Computed values

formula; symmetry; theory; result
Ag4Cu5Sn2Sb; Cm; PBEsol; unit-cell volume (24 atoms) 383.4 Å³
YZr4O3N3I4; Pmm2; r2SCAN+rVV10; "unit-cell volume 326.7 Å³; number of formula units Z 1"
CsHf2Zr2N5 (cesium hafnium zirconium nitride); R-3m; r2SCAN; "unit-cell volume (hexagonal axes) 419.1 Å³; number of formula units Z 3"
D022 NbAl3; I4/mmm; LDA; "unit-cell volume 122.2 Å³; number of atoms in the cell 8; volume per atom 15.27 Å³"
fcc Ti; -; EAM (force field); unit-cell volume (4 atoms) 71.72 Å³
C13H12O6; P2_1; r2SCAN+rVV10; unit-cell volume (62 atoms) 546.8 Å³
CuAsS2; Pnma; r2SCAN+rVV10; "unit-cell volume 302.7 Å³; number of formula units Z 4"
InGeSe; R-3m; r2SCAN+rVV10; "unit-cell volume (hexagonal axes) 490.9 Å³; number of formula units Z 6"
MoAl2; I4/mmm; PBEsol; "unit-cell volume (6 atoms) 90.59 Å³; volume per atom 15.10 Å³"
Li6ZnGa2 intermetallic; R-3m; r2SCAN; unit-cell volume (hexagonal axes, 27 atoms) 403.9 Å³
Pt2AuAl; P4/mmm; r2SCAN; "unit-cell volume 61.24 Å³; number of atoms in the cell 4"
SrZnSn5 intermetallic; Cc; r2SCAN; unit-cell volume (Z = 4) 896.6 Å³
PbCdSn2Te4 (lead cadmium tin telluride); Imma; PBEsol; "unit-cell volume 980.5 Å³; number of atoms in the cell 32; volume per atom 30.64 Å³"
bcc Rb; -; AM05; "unit-cell volume 183.2 Å³; number of atoms in the cell 2; volume per atom 91.62 Å³"
Ru2Pb3 intermetallic; P-4c2; PET-MAD-S 1.6 (machine-learned potential); unit-cell volume (Z = 4) 424.2 Å³
NaSc2NbO6 (sodium scandium niobium oxide); P4mm; PBE; "unit-cell volume 132.2 Å³; number of formula units Z 1; volume per atom 13.22 Å³"